formula	space group	theory	result
Ti3AlO	Pm-3m, no. 221	r2SCAN	partial DOS of Ti 3d states at EF per eV and Ti atom 1.47; partial DOS of Al 3p states at EF per eV and Al atom 0.13; partial DOS of O 2p states at EF per eV and O atom 0.096
Ti4MnFe	P4/mmm	r2SCAN	partial DOS of Ti 3d states at EF per eV and Ti atom 0.44; partial DOS of Mn 3d states at EF per eV and Mn atom 0.21; partial DOS of Fe 3d states at EF per eV and Fe atom 0.27